Simulation summary

At the r2SCAN+rVV10 level, C10H18N8NiO2 (P-1) shows an enthalpy of formation of -0.1 eV atom⁻¹. At the r2SCAN with HSE06 band edges level, Mg_La in LaPdSbO6 (P312) (remark: further charges may be stable) shows a trap level Et − Ev (0/-1) of 0.85 eV and a trap depth Ec − Et (0/-1) of 2.70 eV. According to DFT-r2SCAN, Mn4FeGe (Cmmm) has a stiffness coefficient c44 of 106 GPa, a stiffness coefficient c55 of 20.4 GPa and a stiffness coefficient c66 of 111 GPa. According to r2SCAN+rVV10 with HSE06 band edges, V_Si in Sr2Si2Se5 (P21/c) (site 4e, (x, y, z) = (0.49, 0.02, 0.69), μ limit with the lowest defect E_form) (remark: further charges may be stable) has a defect formation energy at mid-gap of 2.02 eV.